{"compound": "CaPb₂Se₃", "space_group": "I4/mmm", "method": "MS2", "volume of the conventional unit cell (12 atoms) [Å³]": 334.7, "volume per atom [Å³]": 27.89}
{"compound": "N₇PbY₇", "space_group": "P4/mmm", "method": "r²SCAN", "unit-cell volume (15 atoms) [Å³]": 237.9}
{"compound": "B2 CoAl", "space_group": "Pm-3m", "method": "GGA-PBEsol", "unit-cell volume (2 atoms) [Å³]": 22.66}
{"compound": "AlY", "space_group": "Cmcm", "method": "SCAN+rVV10", "unit cell volume [Å³]": 196.8, "number of formula units Z": 4}
{"compound": "NdIr2", "space_group": "Fd-3m", "method": "GGA-PBE", "cell volume V (24 atoms) [Å³]": 454.3, "volume per atom [Å³]": 18.93}
{"compound": "C₂₈F₁₄S₂", "space_group": "P-1", "method": "rVV10", "cell volume V [Å³]": 1059, "number of formula units Z": 2}
{"compound": "Al₄La", "space_group": "I4/mmm", "method": "r²SCAN", "conventional cell volume [Å³]": 211.5, "number of atoms in the cell": 10}
{"compound": "Fe₆P₄Zr", "space_group": "P-6m2", "method": "r²SCAN", "cell volume V (Z = 1) [Å³]": 123.8}